PBEsol, with the gap widened to HSE06's predicts that chalcopyrite copper aluminum diselenide has an electronic dielectric constant with a scissor shift to the HSE06 band gap of 6.4 and a static dielectric constant with the band gap corrected to the HSE06 value of 8.4. PBEsol, with the gap widened to HSE06's predicts that SrSc2Se4 in Fd-3m has an electronic dielectric constant with a scissor shift to the HSE06 band gap of 5.7 and a static dielectric constant with the band gap corrected to the HSE06 value of 18.3. PBEsol, with the gap widened to HSE06's gives orthorhombic Ga<sub>3</sub>CuP<sub>2</sub>Se<sub>2</sub> in Fmm2 (carriers: electrons) an electronic dielectric constant with a scissor shift to the HSE06 band gap of 9.4 and a static dielectric constant with the band gap corrected to the HSE06 value of 12.2. PBEsol, with the gap widened to HSE06's gives monoclinic CaGe<sub>4</sub>O<sub>9</sub> in C2 an electronic dielectric constant with a scissor shift to the HSE06 band gap of 3.2 and a static dielectric constant with the band gap corrected to the HSE06 value of 12.6.